Computed values

- gamma-TiAl, -1.5% (001) biaxial strain: r²SCAN resistivity times mean free path, ρλ (in the basal plane) 8.143 10⁻¹⁶ Ω m², resistivity times mean free path, ρλ (along c) 10.81 10⁻¹⁶ Ω m², energy relative to the unstrained cell 4.514 meV/atom, mean in-plane stress, positive in tension -2.907 GPa